Q: What does r2SCAN+rVV10 give for ScInSe2 in R-3m?
A: The cell volume (hexagonal axes, Z = 3) is 300.1 Å³.

Task: estimate the r2SCAN+rVV10 result for WO2Cl2 in Pmc21.
Answer: cell volume (10 atoms) 235.0 Å³

Q: What does HSE give for cubic LiHfRhSn in #216?
A: The cell volume (Z = 4) is 259.5 Å³.

Task: estimate the PET-MAD-S 1.6 (machine-learned potential) result for cubic ordered Ta0.5Nb0.5C in #227.
Answer: cell volume 717.9 Å³, number of atoms in the cell 64 and volume per atom 11.22 Å³

Task: estimate the r2SCAN+U result for triclinic V4Mo2O13 in #1.
Answer: cell volume 235.6 Å³ and number of atoms in the cell 19

Q: What does PET-OMAD-S (machine-learned potential) give for tetragonal SrCaRu2Si2 in #99?
A: The cell volume is 124.7 Å³ and the number of atoms in the cell is 6.

Task: estimate the r²SCAN result for trigonal FeSi15H14 in #143.
Answer: cell volume (30 atoms) 438.9 Å³

Task: estimate the GGA-PBEsol result for tetragonal MnFeGe4 in #97.
Answer: cell volume 166.9 Å³ and number of atoms in the cell 12

Q: What does GGA-PBEsol give for orthorhombic GaB2As2Sb in #44?
A: The cell volume (12 atoms) is 209.4 Å³.

Q: What does rVV10 give for tetragonal Ti2Ag in #139?
A: The cell volume (Z = 2) is 105.0 Å³ and the volume per atom is 17.50 Å³.

Task: estimate the PET-OMat-S (machine-learned potential) result for rhombohedral Cs4BiNbCl12 in #166.
Answer: cell volume (hexagonal axes, 54 atoms) 2009 Å³

Task: estimate the mBEEF result for PdGe in P63/mmc.
Answer: cell volume 65.77 Å³, number of atoms in the cell 4 and volume per atom 16.44 Å³

Q: What does GGA-PBEsol give for orthorhombic Ag3Cu3SnBi in #25?
A: The cell volume (8 atoms) is 136.8 Å³ and the volume per atom is 17.11 Å³.

Task: estimate the r2SCAN+rVV10 result for rhombohedral K2LiSbBr6 in #148.
Answer: cell volume (hexagonal axes, 30 atoms) 930.0 Å³ and volume per atom 31.00 Å³

Q: What does MACE-MPA-0 (machine-learned potential) give for Ga4P3As in Amm2?
A: The cell volume is 344.5 Å³ and the number of formula units Z is 2.

Task: estimate the MACE-MPA-0 (machine-learned potential) result for monoclinic Al4SiO8 in #12.
Answer: cell volume 254.9 Å³ and number of formula units Z 2

Task: estimate the r2SCANh result for α-BeH2 in Ibam.
Answer: cell volume 280.4 Å³ and number of atoms in the cell 36

Task: estimate the LDA result for tetragonal Hf3TiPoTe in #99.
Answer: cell volume (6 atoms) 136.7 Å³

Task: estimate the r2SCAN+rVV10 result for defect chalcopyrite zinc indium telluride.
Answer: cell volume 467.7 Å³ and number of formula units Z 2

Q: What does PET-MAD-S 1.6 (machine-learned potential) give for cubic cesium hexafluorotitanate (Cs2TiF6) in #225?
A: The cell volume (36 atoms) is 725.1 Å³.

Q: What does SevenNet-0 (machine-learned potential) give for tetragonal CaSrTi2O6 in #123?
A: The cell volume is 120.2 Å³ and the number of formula units Z is 1.

Task: estimate the N12-SX result for trigonal CsRbTeSe in #156.
Answer: cell volume (4 atoms) 188.5 Å³ and volume per atom 47.12 Å³

Q: What does r²SCAN give for tetragonal La2InO2 in #139?
A: The cell volume is 237.8 Å³ and the number of formula units Z is 2.

Q: What does MACE-MPA-0 (machine-learned potential) give for NbHf2C2N in P3m1?
A: The cell volume is 71.46 Å³ and the number of formula units Z is 1.